r2SCAN+SOC run on rhombohedral iron scandium fluoride (FeScF6) (space group R-3, no. 148) finished: magnetic anisotropy constant = -0.11 MJ/m³, magnetic anisotropy energy = -0.078 meV per magnetic atom